DFT results

With r2SCAN+rVV10 with HSE06 band edges, we obtain for a La2Hf2O7(110)/TaRuSb(110) heterostructure a valence offset (film less substrate) of -3.37 eV and a conduction offset (film less substrate) of 1.29 eV.